Calculated properties

Compound; Space group; Method; Electron DOS effective mass [m0]; CB effective density of states at room temperature [cm^-3]; Energy separation to the next conduction band [eV]; Hole effective mass [m0]; Effective hole mass for density of states calculations [m0]; Hole effective density of states (Nv) at room temperature [cm^-3]
PHSF2; P2_1/c, no. 14; r2SCAN+rVV10; 1.5; 4.6e+19; 0.08; 8.5; 15; 1.5e+21